Simulation summary

Calculations on Ca2LuAgTe4 (P2/m) with DFT (r2SCAN) yield a cell volume of 243.1 Å³ and a number of formula units Z of 1.

With DFT (r2SCAN), we obtain for HfFeSi2 (Pbam) a cell volume (Z = 12) of 671.5 Å³ and a volume per atom of 13.99 Å³.